| crystal | space group | functional | elastic stiffness constant C44 [GPa] | elastic stiffness constant C55 [GPa] | elastic stiffness constant C66 [GPa] | elastic stiffness constant C15 [GPa] | elastic stiffness constant C25 [GPa] | elastic stiffness constant C35 [GPa] |
|---|---|---|---|---|---|---|---|---|
| La₂Al₃Ge₂ | C2/m | r2SCAN | 69.0 | 46.5 | 46.0 | 3.9 | 0.4 | -3.0 |